Simulation summary

Task: estimate the r2SCAN result for Th<sub>2</sub>N (P-3m1).
Answer: total magnetic moment 0.00 μB per formula unit

Q: What does r²SCAN+rVV10 give for AgTe2 (C2/m)?
A: The net moment is 0.00 μB/formula unit.

Task: estimate the r²SCAN+rVV10 result for aluminum chloride (C2/m).
Answer: magnetic moment per formula unit 0.00 μB

Q: What does PBE give for URu2Sn (Fm-3m)?
A: The total spin moment per formula unit is 2.0 μB.

Q: What does r2SCAN give for Tb<sub>2</sub>Mg (I4/mmm) (remark: 4f moments left out)?
A: The net magnetic moment is 0.8 μB per formula unit.

Task: estimate the r2SCAN result for NiTi<sub>2</sub>NbN<sub>5</sub> (P2<sub>1</sub>).
Answer: net magnetic moment 0.00 μB per formula unit

Q: What does WC give for MnPtPd<sub>2</sub> (P4/mmm) (remark: other calculations of this phase find no net moment)?
A: The total magnetic moment per formula unit is 4.11 μB.

Task: estimate the r²SCAN+rVV10 result for lead selenide (R3c).
Answer: total magnetic moment 0.00 μB/formula unit

Task: estimate the r2SCAN result for AuInHfF6 (Cmme).
Answer: net moment 0.00 μB/formula unit

Task: estimate the PBEsol+SOC result for IrCo<sub>2</sub>PtAl<sub>4</sub> (R-3m) (remark: another spin order may be lower).
Answer: net magnetic moment 1.42 μB per formula unit

Q: What does r2SCAN give for SrTiAs2O6 (R-3)?
A: The magnetic moment is 0.00 μB/formula unit.

Task: estimate the r²SCAN+U+rVV10 result for Cu<sub>12</sub>Al<sub>13</sub>Ge<sub>3</sub>O<sub>31</sub>(OH) (Pm).
Answer: net moment per formula unit 0.00 μB

Task: estimate the r²SCAN+rVV10 result for GeMo<sub>2</sub>O<sub>7</sub> (Pnma) (remark: the magnetic order is undecided).
Answer: net moment 0.4 μB/formula unit

Task: estimate the r2SCAN result for PrRh2Pb (Pmma) (remark: 4f moments left out).
Answer: total magnetic moment per formula unit 0.00 μB

Task: estimate the PBE result for CsRhPb<sub>4</sub> (P4/nbm).
Answer: net magnetic moment 0.00 μB/formula unit

Task: estimate the r2SCAN result for Ti3Fe4Ge (Im-3m).
Answer: total magnetic moment 0.00 μB per formula unit

Task: estimate the PBE0-1/3 result for murdochite-type Mg<sub>6</sub>MnO<sub>8</sub> (remark: other calculations of this phase find no net moment).
Answer: total spin moment 3.0 μB/formula unit

Q: What does r2SCAN give for Ni<sub>9</sub>CuZn<sub>2</sub> (P4/mmm)?
A: The magnetic moment is 4.63 μB/formula unit.

Q: What does r²SCAN+U give for MnSbO4 (P21/c)?
A: The magnetic moment is 0.00 μB per formula unit.

Task: estimate the r2SCAN result for CsLa<sub>4</sub>As<sub>2</sub>Te<sub>3</sub> (R-3m).
Answer: total spin moment 0.00 μB/formula unit

Q: What does r²SCAN+rVV10 give for GaC (C2)?
A: The magnetic moment is 0.00 μB/formula unit.

Q: What does PBEsol give for FeCo<sub>4</sub>Pt<sub>5</sub> (Pmmm)?
A: The magnetic moment per formula unit is 12.16 μB.

Q: What does r²SCAN+rVV10 give for Ti3Ru2RhSiP2 (Amm2)?
A: The total magnetic moment is 0.00 μB per formula unit.

Q: What does r2SCAN give for Ti<sub>6</sub>PtGe (F4<sub>1</sub>32)?
A: The magnetic moment is 0.00 μB per formula unit.